r²SCAN+U gives CuMn2(PO4)2 (P-1) (at 300 K) a frequency below which phonons contribute 50% of κL in 100 nm grains of 79 1/cm and a frequency below which phonons contribute 90% of κL in 100 nm grains of 189 1/cm. r²SCAN+rVV10 gives CsNb4Br11 (Pmma) a 44 component of the elastic stiffness tensor in Voigt notation of 6.3 GPa, a 55 component of the elastic stiffness tensor in Voigt notation of 15.2 GPa and a 66 component of the elastic stiffness tensor in Voigt notation of 28.3 GPa. r²SCAN predicts that BaMg2V2O8 (R-3) (temp. 300 K) has a lattice thermal conductivity along the a axis of 4.2 W/mK, a lattice thermal conductivity κl in the b direction of 4.2 W/mK and a lattice thermal conductivity κl in the c direction of 1.9 W/mK. r²SCAN+rVV10 predicts that C10H10N2S6Zn (C2/c) has an atomic volume of 13.5 Å³/atom.